* Ga2STe2 (space group Cc): GAM volume of the conventional unit cell (Z = 4) 638.4 Å³
* BaSe3 (space group P-42_1m): HSE06 hybrid DFT unit cell volume 230.8 Å³, number of formula units Z 2